{"formula": "SrAlGeH", "sg": "P3m1", "xc": "r²SCAN", "mean phonon frequency ⟨ω⟩ for Sr atoms [cm^-1]": 109, "mean phonon frequency ⟨ω⟩ for Al atoms [cm^-1]": 286, "mean phonon frequency ⟨ω⟩ for Ge atoms [cm^-1]": 153, "mean phonon frequency ⟨ω⟩ for H atoms [cm^-1]": 1000}